Simulation summary

DFT-PBE predicts that rhombohedral YTaC<sub>2</sub> (No. 166) has a unit cell volume (hexagonal axes) of 158.3 Å³ and a number of formula units Z of 3.